Computed values

formula & symmetry & system & method & remark & result \\
\hline
Ca3MnCl8 & R-3m & - & HSE06 & - & theoretical Eg^dir 5.40 eV \\
YCuW2O8 & P-1 & Mg on Y's site & r²SCAN with HSE06 band edges & further charges may be stable & (0/-) level relative to the valence band maximum 0.45 eV; (0/-) level's depth below the conduction band minimum 1.92 eV \\
CaRhIn4 & Pmma & - & r²SCAN + SOC & The undoped crystal's own electrons and holes change the coefficient by 10 μV/K or more up to 10²¹ per cm³ at 300 K, up to 10²¹ at 600 K and up to 10²¹ at 900 K, and the second set's often at heavier doping and lower temperature too. Those values, of which some even have their sign reversed, hang on the overlap, and on giving electrons and holes the same relaxation time. HSE06 gives these bands no gap & thermopower of the undoped material at room temperature assuming DOS-proportional scattering -9 μV/K; thermopower of the undoped material at 600 K assuming DOS-proportional scattering -17 μV/K; thermopower of the undoped material at 900 K assuming DOS-proportional scattering -23 μV/K \\
C17H18O3 & P-1 & - & r²SCAN+rVV10 & - & single-crystal elastic constant C24 0.0 GPa; single-crystal elastic constant C25 1.7 GPa; single-crystal elastic constant C26 1.6 GPa; single-crystal elastic constant C34 -0.6 GPa; single-crystal elastic constant C35 -1.6 GPa; single-crystal elastic constant C36 -1.9 GPa \\
Mg3Ni4In & P4/mmm & - & r2SCAN & - & shortest Mg–Ni bond length 2.62 Å; shortest Ni–In bond length 2.64 Å \\
Hf2Ti2O & P4/mmm & -1% uniaxial strain along [110] & r2SCAN & without LO-TO splitting & top zone-centre optical mode 480 cm-1 \\
Cd₂InSbO₆ & #146 & - & RS-DDH & - & theoretical minimum direct band gap 2.585 eV \\
P41212 TeO2(100) on R-3m RbYS2(11-20) & - & - & r²SCAN+rVV10 & - & interfacial work of separation 0.823 J m⁻²; minimum distance across the interface d_min 2.14 Å; interface dipole 0.424 eV \\